First-principles data

Cd4SSe2Te in P-4m2, No. 115 (pressure: 2 GPa) was studied in HSE06, where its lowest Γ-point phonon frequency excluding acoustic modes (imaginary reported as negative) equals 31.17 cm^-1.